First-principles data

r2SCAN predicts that Ir₄Sr₂Ge₃Sb [P4̄m2] has a σ_abs/V for a small spherical nanoparticle in water at λ = 400–700 nm of 22 μm²/μm³ and a σ_abs/V for a small spherical nanoparticle in water at λ = 700–1350 nm of 5.3 μm²/μm³.
HSE06 predicts that a beryllium interstitial defect complexed with gallium-site lithium in wurtzite gallium(III) nitride (remark: Li_Ga–Be_i can rearrange into a lower defect) has a total magnetic moment in charge state +1 of 1 μB.
r²SCAN+rVV10 predicts that HfMnK₂Se₄ [P2/m] has an energy above the convex hull of 22 meV/atom, a cohesion energy of 4.25 eV/atom, a density ρ of 5.12 g/cm3 and a formation energy per atom including spin-orbit coupling of -1.401 eV/atom.
r2SCAN gives Ga₂RuSr₂ [C2/m] a mean atoms-in-molecules (AIM) basin volume for Sr of 21.6 Å³, a mean atoms-in-molecules (AIM) basin volume for Ru of 27.1 Å³ and a mean atoms-in-molecules (AIM) basin volume for Ga of 29.4 Å³.
r2SCAN gives Ga₃Mg₂ [P4/mbm] an electric field gradient Vzz at Mg of 0.79 ×10²¹ V/m², a ηQ(Mg) of 0.32, a modulus of the magnesium nuclear quadrupole coupling e²Qq/h of 3.78 MHz and a highest Mg NQR frequency of 1.11 MHz.
HSE06 gives Ti2Ni [I4/mmm] (on the lattice of Ti2Pd) a lowest q = 0 optical phonon frequency ν_opt (minus sign if imaginary) of 132.2 1/cm.
TASK predicts that GaBN₂ [R3m] has a conduction-band effective mass of 0.41 m₀.
r2SCAN predicts that Pb5Si3 [Amm2] has a formation enthalpy of 0.34 eV/atom.
r²SCAN+D3(BJ) predicts that β-indium(II) selenide (-2% uniaxial strain along [0001]) has an a of 4.032 Å, a c lattice constant of 16.62 Å, a density ρ of 5.500 g/cm3, an avg. NN distance rNN of 2.642 Å, a shortest Se–X distance (X in the first shell) of 2.642 Å and a maximum distance from Se to its first-shell neighbors of 2.642 Å. Experimentally, unstrained InSe (hexagonal, P63/mmc) has a density of 5.55 g/cm³. Experimentally, unstrained InSe (β, P63/mmc) has a = 4, c = 16.62 Å (exfoliated flakes, X-ray diffraction).
r²SCAN+rVV10 gives Si–Ba–B–La–O–N glass (31.1 at.% Si, 2.2 at.% Ba, 1.9 at.% B, 1.9 at.% La, 49.1 at.% O and 13.9 at.% N) (remark: a learned potential made the glass; this method failed its lab check; its conductivities tend to be low) an Allen–Feldman thermal conductivity κAF at T = 100 K of 0.368 W/mK, an Allen–Feldman thermal conductivity κAF at T = 150 K of 0.527 W/mK, an Allen–Feldman thermal conductivity κAF at T = 200 K of 0.643 W/mK, an Allen–Feldman thermal conductivity κAF at T = 250 K of 0.728 W/mK, an Allen–Feldman thermal conductivity κAF at T = 400 K of 0.884 W/mK and an Allen–Feldman thermal conductivity κAF at T = 500 K of 0.941 W/mK.
r2SCAN gives IrRuGdSi₂ [I4̄m2] a volume per atom of 16.6 A^3/atom.
r2SCAN predicts that half-Heusler lithium zinc arsenide has a conduction-band effective mass of 0.10 m₀.
r2SCAN predicts that GaIn₄Zn [I422] has an ε″ (interband, 3 eV) of 5.3 and an ε″ (interband, 5 eV) of 1.0.
r2SCAN gives InSc₆S₃ [P2₁/m] an elastic stiffness constant C46 of 9.6 GPa.
BEEF-vdW gives PrAlO3 [R-3c] a formation enthalpy of -3.27 eV/atom.
GW (G0W0@r²SCAN) gives Sc2In3AlN6 [P3m1] a calculated min. direct gap of 2.448 eV.
r²SCAN+U gives Fe₂AlO₅B [Pbam] a mean free path at which the normalized cumulative κph reaches 0.5 at 600 K in r²SCAN+U BTE calculations of 9.2 nm and a 4-phonon to total scattering rate ratio τ_4ph⁻¹/τ_tot⁻¹ for heat-carrying modes (phonon BTE, r2SCAN+U, 600 K) of 10.0 %.
r²SCAN+rVV10 predicts that GeSbS glass (atomic ratio Ge:Sb:S = 18:24:58) (remark: a learned potential made the glass) has a density ρ of 3.660 g/cm3, an elastic modulus of 19.520 GPa, an average CN of 2.610, an average bond length of 2.398 Å and a formation energy E_f of -0.217 eV/atom.
r²SCAN+rVV10 gives InP(110)/t-ZrO₂(100) a separation work of 0.631 J/m^2, a shortest interatomic distance across the interface of 2.10 Å and an interface dipole Δ of 1.56 eV.
GW (G0W0@r²SCAN) gives Ag2SeO4 [Fddd] a quasi-particle pole strength at the valence band top of 0.76 and a Z(CBM) of 0.82.
r2SCAN gives V5W11 [P4/mmm] a volume per atom of 15.0 A^3/atom.
rVV10 predicts that GeSnS2Se2 [Cm] has a formation enthalpy of -0.26 eV/atom.
r²SCAN+rVV10 predicts that Sb(0001)/PtO₂(110) (remark: this method failed a lab check: work of separation) has a separation work of 1.64 J/m^2.
Eliashberg theory (on r²SCAN's linear response, with PBEsol's spin-orbit correction) gives η-Hf₃N₂ [R3̄m] an electronic heat capacity coefficient calculated with r2SCAN, after any correction for spin-orbit interaction of 3.76 mJ/(mol K²), a superconducting transition temperature from anisotropic Eliashberg theory in r2SCAN, including any correction for spin-orbit coupling of 0.0 K, an electron-phonon coupling strength of 0.32, a superconducting Tc within the isotropic approximation to Eliashberg theory of 0.0 K, an electron–phonon coupling constant times mean square phonon energy (r2SCAN, including any spin–orbit correction) of 428 meV² and an α²F-weighted log-average phonon energy from r2SCAN, including any correction for SOC of 24.6 meV.
r2SCAN gives Rh₅Mg₂Ge [Pbam] a hyperbolic spectral bandwidth Δ(ħω) of 0.00 eV and an absorptive part ε2 of the interband dielectric function averaged from 800 to 2500 nm of 67.
r²SCAN+rVV10 predicts that a neutral Cl vacancy in Fr2NiCl6 [Fm-3m] (36-atom cell, from the pure elements) has a defect formation energy of 0.58 eV.
PBEsol with spin–orbit coupling gives ordered YSb₀.₂P₀.₈ [R3̄m] a median phonon energy weighted by contribution to the resistivity at 77 K of 13 meV.
vdW-DF3-opt2 predicts that BaLi2Si [P63/mmc] has a calculated band-gap energy of 0.00 eV.
r2SCAN gives Fe₂LaSi₂N [Cmmm] (remark: not the ground state; doubtful: it includes the strain energy of another functional's geometry) a formation enthalpy of -0.41 eV/atom.
PBEsol gives MnCo7 [Fm-3m] (+1% biaxial strain in the (110) plane) an average DOS within approximately ±0.2 eV of the Fermi level of 1.370 states/eV per atom, a maximum spin magnetic moment on a single atom of 2.298 μB and an E(ε) − E(0) of 2.246 meV/atom.
r2SCAN gives Ga₂Zn₂Ba [P4/nmm] a reflectance dip wavelength of 630 nm and a reflectivity at the dip wavelength of 50 %.
r2SCAN predicts that CsPb(HF2)3 [R-3] has an electron density-of-states effective mass of 4.5 m₀, a NC (300 K) of 2.4e+20 cm^-3, an energy separation between the two lowest conduction bands of 0.19 eV, an effective mass (holes) of 9.7 m₀, a valence band DOS mass of 7.7 m₀ and a hole effective density of states (Nv) at 300 K of 5.4e+20 cm^-3.